Computed values

| crystal | space group | case | functional | remark | result |
|---|---|---|---|---|---|
| WNi4Al3 | I4/mmm | +1% uniaxial strain along [001] | r²SCAN | - | near-Fermi-level density of states (DOS, window half-width ≈ 0.2 eV) 0.519 states/eV per atom; energy relative to the unstrained structure 0.558 meV atom⁻¹; uniaxial stress (tension positive) 1.282 GPa |
| Zn2LaAuTe4 | P2/m | - | PBEsol | doubtful: the cell's symmetry or starting geometry may have kept it from a lower structure | near-Fermi-level density of states (DOS, window half-width ≈ 0.2 eV) 0.294 states/eV per atom |
| NiAs-type AlAs | #194 | -1% uniaxial strain along [0001] | TPSS | - | near-Fermi-level density of states (DOS, window half-width ≈ 0.2 eV) 0.185 states/eV per atom; average Fermi velocity 6.801 10⁵ m/s; energy relative to the unstrained structure 0.562 meV atom⁻¹; uniaxial stress (tension positive) -0.894 GPa |
| Co2Pd2Ni3 | Cm | +3% shear strain between [010] and [100] | HSE06 | - | near-Fermi-level density of states (DOS, window half-width ≈ 0.2 eV) 0.317 states/eV per atom; spin polarization ratio near the Fermi energy -34.03 %; highest spin magnetic moment among all atomic sites 2.297 Bohr magnetons |
| (11-20)-oriented trigonal Y3AsS2 surface | #164 | 7.9 Å film | HSE12 | - | near-Fermi-level density of states (DOS, window half-width ≈ 0.2 eV) 0.374 states/eV per atom |
| (110)-oriented tetragonal IrRhCoAl3 surface | #99 | 8.3 Å film | HSE06 | - | near-Fermi-level density of states (DOS, window half-width ≈ 0.2 eV) 0.266 states/eV per atom; spin polarization ratio near the Fermi energy -6.05 %; highest spin magnetic moment among all atomic sites 1.608 Bohr magnetons |
| hexagonal LaZnGe | #194 | - | optB86b-vdW | - | near-Fermi-level density of states (DOS, window half-width ≈ 0.2 eV) 0.742 states/eV per atom |
| orthorhombic MnFeGe | #59 | - | optB88-vdW | - | near-Fermi-level density of states (DOS, window half-width ≈ 0.2 eV) 0.591 states/eV per atom; spin polarization ratio near the Fermi energy -43.01 %; highest spin magnetic moment among all atomic sites 2.757 Bohr magnetons |
| trigonal BaSrZn2SiGe | #156 | - | LDA | - | near-Fermi-level density of states (DOS, window half-width ≈ 0.2 eV) 0.287 states/eV per atom |
| Ce2AgAuSi2 | P3m1 | - | PBEsol | - | near-Fermi-level density of states (DOS, window half-width ≈ 0.2 eV) 3.041 states/eV per atom; spin polarization ratio near the Fermi energy 74.75 %; highest spin magnetic moment among all atomic sites 0.723 Bohr magnetons |
| orthorhombic TiTaMo4 | #65 | - | r2SCAN+SOC | - | near-Fermi-level density of states (DOS, window half-width ≈ 0.2 eV) 0.565 states/eV per atom |
| rhombohedral MnRh2Al4 | #166 | - | PBEsol | - | near-Fermi-level density of states (DOS, window half-width ≈ 0.2 eV) 0.347 states/eV per atom; spin polarization ratio near the Fermi energy -20.82 %; highest spin magnetic moment among all atomic sites 2.935 Bohr magnetons; magnetocrystalline anisotropy energy (MAE, easy axis positive) 0.005 meV atom⁻¹; K_MCA (> 0 for an easy axis) 0.056 MJ/m³; orbital moment m_orb of the most strongly magnetic element 0.027 Bohr magnetons |